We ran r2SCAN on Sc3V11C12 in Cm, No. 8 and found that its unit cell volume (Z = 2) is 578.2 Å³.
When NiSn in P213, No. 198 is calculated with HSE12s, the unit cell volume is 126.8 Å³ and the number of atoms in the cell is 8.
We ran LDA on Nb3Co2Ga3 in P-62m, No. 189 (remark: doubtful) and found that its unit cell volume is 115.1 Å³, its number of atoms in the cell is 8 and its volume per atom is 14.38 Å³.
When KCd4P3 in R-3m, No. 166 is calculated with r2SCAN, the unit cell volume (hexagonal axes) is 589.0 Å³ and the number of atoms in the cell is 24.
When B3 beryllium selenide is calculated with PET-OMAD-S (machine-learned potential), the unit cell volume (8 atoms) is 135.1 Å³.
When 2H-WS2 in P63/mmc is calculated with r²SCAN+rVV10, the unit cell volume (6 atoms) is 108.4 Å³ and the volume per atom is 18.07 Å³.
When Mn2WO6 in P6322, No. 182 is calculated with r²SCAN+U+rVV10, the unit cell volume is 202.0 Å³, the number of formula units Z is 2 and the volume per atom is 11.22 Å³.
We ran r2SCAN on Na3CrH6 in R-3, No. 148 and found that its unit cell volume (hexagonal axes) is 336.0 Å³ and its number of formula units Z is 3.
When tetragonal lead tungsten oxide is calculated with PBEsol, the unit cell volume (Z = 4) is 355.6 Å³.
We ran PET-OMat-S+D3(BJ) (machine-learned potential) on C10H18Br2N4S2Sn in P-1 and found that its unit cell volume (37 atoms) is 424.4 Å³.
When delafossite copper indium oxide is calculated with PBEsol, the unit cell volume (hexagonal axes) is 162.8 Å³ and the number of atoms in the cell is 12.
When CsCl-type CsBr in Pm-3m is calculated with PET-MAD-S 1.6 (machine-learned potential), the unit cell volume is 80.87 Å³ and the number of atoms in the cell is 2.
We ran PBEsol on V2Ta3W2C7 in R3m, No. 160 and found that its unit cell volume (hexagonal axes, 42 atoms) is 427.2 Å³ and its volume per atom is 10.17 Å³.
When In2Te in P-3m1, No. 164 is calculated with r²SCAN+rVV10, the unit cell volume (3 atoms) is 90.84 Å³ and the volume per atom is 30.28 Å³.
When K7BaHfNb7O24 in R3m is calculated with r2SCAN, the unit cell volume (hexagonal axes, Z = 3) is 1589 Å³.
When Nb2ZnIn in P4/mmm is calculated with r2SCAN, the unit cell volume is 70.72 Å³ and the number of atoms in the cell is 4.
When CsGdZnTe3 in Cmcm, No. 63 is calculated with r²SCANh, the unit cell volume is 898.1 Å³, the number of atoms in the cell is 24 and the volume per atom is 37.42 Å³.
When Cs2Hg2I4Br2·H2O in Pc, No. 7 is calculated with r²SCAN+rVV10, the unit cell volume is 859.0 Å³ and the number of atoms in the cell is 26.
When RaCa2Bi2 in Pnma is calculated with r²SCAN+rVV10, the unit cell volume is 732.0 Å³ and the number of atoms in the cell is 20.
When NaPd2 in Fd-3m, No. 227 is calculated with HSE06, the unit cell volume (24 atoms) is 430.9 Å³.
We ran MACE-MPA-0 (machine-learned potential) on CoPtGeSi in Pmn21, No. 31 and found that its unit cell volume (Z = 2) is 114.3 Å³.
We ran r2SCAN on zinc molybdenum oxide in I-4, No. 82 and found that its unit cell volume is 294.0 Å³ and its number of atoms in the cell is 12.
When LaFe4Ge6 in I-42m, No. 121 is calculated with r2SCAN, the unit cell volume (Z = 2) is 353.8 Å³ and the volume per atom is 16.08 Å³.
When LiCuTe in F-43m, No. 216 is calculated with r2SCAN, the unit cell volume is 226.2 Å³ and the number of formula units Z is 4.
We ran r²SCAN+rVV10 on CsBa2AgHg2Te2Se2F2 in Cm and found that its unit cell volume is 1376 Å³ and its number of formula units Z is 4.
We ran r2SCAN on CaAu2Ga in Pnma, No. 62 and found that its unit cell volume (16 atoms) is 325.0 Å³ and its volume per atom is 20.31 Å³.
We ran r2SCAN on Li2AlInTe4 in I-4 and found that its unit cell volume (16 atoms) is 508.2 Å³.
When LaYAg2As4 in P4mm, No. 99 is calculated with r2SCAN, the unit cell volume is 172.6 Å³, the number of formula units Z is 1 and the volume per atom is 21.58 Å³.
When PtPdGeSi in P4mm, No. 99 is calculated with MACE-MPA-0 (machine-learned potential), the unit cell volume (Z = 1) is 60.75 Å³.
When 211 MAX phase vanadium aluminium carbide is calculated with PET-MAD-S 1.6 (machine-learned potential), the unit cell volume (8 atoms) is 94.66 Å³.
We ran r2SCAN on In2AlGa3Sb6 in P1, No. 1 and found that its unit cell volume is 371.1 Å³ and its number of formula units Z is 1.
We ran OFR2 on Ti2BiAs in P63/mmc and found that its unit cell volume is 156.3 Å³ and its number of formula units Z is 2.